Computed values

r2SCAN meta-GGA gives FeTa2W (space group Fm-3m, #225) (remark: the magnetic order is undecided) a total magnetic moment of 0.00 μB/formula unit.
r2SCAN meta-GGA gives HgCdTe2 (space group R3m) a total magnetic moment of 0.00 μB/formula unit.
r2SCAN+rVV10 gives Zn2In2S5 (space group P-3m1) a total magnetic moment of 0.00 μB/formula unit.
r2SCAN meta-GGA gives Mg9Ni4Y11 (space group Cmmm, #65) (remark: the magnetic order is undecided) a total magnetic moment of 1.10 μB/formula unit.